DFT results

* Ru3Hf2Sb2(01-12) surface (R3m), Ru termination above 2 Hf, from the bulk band edges: r2SCAN meta-GGA conduction band minimum below the vacuum level 3.1 eV
* C17H20ClN (P21): r2SCAN+rVV10 nearest-neighbour bond length d(C–H) 1.08 angstrom, shortest C–C distance 1.39 angstrom, nearest-neighbour bond length d(C–N) 1.45 angstrom, nearest-neighbour bond length d(C–Cl) 1.83 angstrom
* Rb4CeO4 (P-1): r2SCAN meta-GGA EFG tensor eigenvalue Vzz for Ce -10.8 ×10²¹ V/m², Ce-site field-gradient asymmetry parameter 0.57
* Y2CaO4 (Cmcm), fluorine incorporated on the oxygen sublattice (FO), on the 4c site with fractional coordinates (0, 0.47, 0.25): r2SCAN with HSE06 band edges (remark: further charges may be stable) charge-state transition level (1+/0) referenced to the VBM 4.70 eV, charge-state transition level (1+/0) under the CBM 0.02 eV
* Mn2HgKCl8 (P-1): HSE06 hybrid DFT calculated band gap in one spin channel 3.72 eV
* Ga4Fe2Zn3Te12 (I-42m): r2SCAN+rVV10 largest local moment 3.41 Bohr magnetons, net magnetization 0.00 T, energetic preference for ferromagnetism over the lowest-lying alternative ordering -397 meV per magnetic atom
* VSc3O4Br4 (Fmm2), P = 3 GPa: rev-vdW-DF2+U largest local spin magnetic moment μ_spin 1.906 Bohr magnetons
* Pt3Ag5 (R-3m): OFR2 E_form 0.0 eV/atom
* Rb2K3AgBr6 (C2/m): r2SCAN+rVV10 electron effective mass at 6° from the c axis 0.40 m₀, electron effective mass m* along a direction tilted 6° from the reciprocal axis a* 0.42 m₀, b-axis electron effective mass 0.45 m₀
* Cu9ZnGa2 (P4/mmm), neutral Zn-on-Cu antisite (site 1 of 4), 48-atom cell: SOGGA mean density of states in a window of roughly ±0.4 eV centred on EF 0.291 states/eV per atom
* MoBa3O6 (C2/m): HSE06 hybrid DFT calculated band-gap energy 3.4 eV
* Ti4CN (P21/c): r2SCAN meta-GGA E_form -1.1 eV/atom
* PbAgNd (P6_3mc): r2SCAN meta-GGA average interband ε₂ between 800 and 2500 nm 18
* Bi2Ca2O2S3 (C2/m): r2SCAN + spin-orbit coupling ratio of electrical conductivity to relaxation time at 900 K without doping 0.00092 ×10¹⁸ per Ω m s
* Ir2Rh4Fe3 (C2/m): r2SCAN meta-GGA E_form -0.1 eV/atom
* Ni0.25As1.75Se3 (P2_1/c), chemically disordered alloy: r2SCAN+rVV10 average As–Se nearest-neighbor distance 2.44 angstrom, average Ni–Se nearest-neighbor distance 2.38 angstrom
* Ag2PdCa3 (P4/mmm): r2SCAN meta-GGA shear modulus of elasticity 21.2 GPa, elastic modulus 55.2 GPa, ν 0.30, density ρ 5.14 g/cm^3, incompressibility K 46.0 GPa, universal anisotropy index (5G_V/GR + KV/KR − 6) 0.05
* ZrS2 (C2/m): r2SCAN meta-GGA E_form -1.7 eV/atom; vs experimental value: ZrS2 (P-3m1): formation enthalpy = -1.956 eV/atom (298 K)
* MoYN3 (Cmcm), at T = 300 K: r2SCAN meta-GGA phononic part of the thermal conductivity 14 W/m·K, isotopically pure κph 14 W/m·K, lattice thermal conductivity at a grain size of 100 nm 8.5 W/m·K, lattice thermal diffusivity 6.2 mm²/s, heat capacity at constant volume (Cv) 2.26 MJ/(m³ K), anharmonic phonon line width in % of frequency (heat-capacity-weighted average) 1.4
* Mg2AsN3 (Cmc2_1), oxygen incorporated on the nitrogen sublattice (ON), Wyckoff position 8b (0.15, 0.19, 0.41), chemical potentials fixed by the host's decomposition products: r2SCAN with HSE06 band edges midgap formation energy 1.38 eV
* Li2Na2Cl3Br (P4/mmm): BEEF-vdW E_form -1.9 eV/atom
* Ti4C3S (P63/mmc): r2SCAN meta-GGA occupation n_3d per Ti atom 2.8, occupied Ti 3d band center relative to the Fermi level -3.45 eV, occupation n_2p per C atom 3.4, occupied C 2p band center relative to the Fermi level -3.57 eV, occupation n_3p per S atom 4.6, occupied S 3p band center relative to the Fermi level -5.23 eV
* Ir2CeSi (I4_1/amd): r2SCAN meta-GGA nearest-neighbour bond length d(Ir–Si) 2.37 angstrom, nearest-neighbour bond length d(Ce–Ir) 3.04 angstrom
* Fe7Cr (Fm-3m): r2SCAN meta-GGA free-carrier plasma frequency 3.59 eV, root-mean-square Fermi velocity 2.72 ×10⁵ m/s, product of electrical resistivity ρ and carrier mean free path λ 14.1 ×10⁻¹⁶ Ω m², degree of transport spin polarisation 21 %
* MoS2 monolayer channel with an a-Ta0.9Hf0.1O2.45 dielectric: r2SCAN with hybrid band edges (remark: a learned potential made the glass; this method failed its lab check) electron barrier height 1.193 eV, hole barrier height 2.344 eV
* Na2CuAs (Cmcm): r2SCAN meta-GGA Frohlich constant for electrons 0.673, polaron binding energy for electrons 15 meV, polaron-renormalized electron effective mass 0.30 m₀, hole Fröhlich coupling constant 0.860, hole polaron binding energy 19 meV, polaronic hole mass 0.72 m₀
* AcAs (Fm-3m): Boltzmann equation in r2SCAN relative coherence contribution to the lattice thermal conductivity at room temperature (BTE, r2SCAN) 0.31 %, highest-to-lowest directional ratio of lattice thermal conductivity κl at room temperature obtained by solving the BTE with r2SCAN force constants 1.00, smallest eigenvalue of the κL tensor at room temperature (r2SCAN-BTE) 10.10 W/m·K, mean phonon Γ/ω at room temperature (r2SCAN BTE) 0.82 %, directionally averaged lattice contribution to the thermal conductivity at room temperature (DFT, r2SCAN) 10.1 W/m·K
* SnBF4 (P21/c): r2SCAN meta-GGA (remark: elastically unstable) elastic modulus c11 47.4 GPa, elastic modulus c12 13.9 GPa, elastic modulus c13 27.8 GPa, elastic modulus c22 40.5 GPa, elastic modulus c23 24.9 GPa, elastic modulus c33 45.9 GPa
* PdF2-type CoF2: r2SCAN+U per-axis rms displacement of Co atoms from equilibrium at 298 K 0.081 angstrom, per-axis rms displacement of F atoms from equilibrium at 298 K 0.096 angstrom
* Hf2CPo (P63/mmc): r2SCAN, intrinsic part, bands filled at 300 K intrinsic spin Hall conductivity calculated with r²SCAN -640 ħ/e S/cm, unconventional spin Hall conductivity (r²SCAN, spin polarisation along the spin flow) 416 ħ/e S/cm
* MgCd7Te8 (F-43m), (110) surface, ending in Cd4Te4 over MgCd3Te4, from the bulk band edges: r2SCAN+rVV10 VBM depth below vacuum 5.6 eV
* La6WO12 (R-3), O vacancy, site 18f at 0.04 0.81 0.4: r2SCAN with HSE06 band edges (remark: further charges may be stable) unpaired-spin count for q = +2 0.00, unpaired-spin count for q = +1 1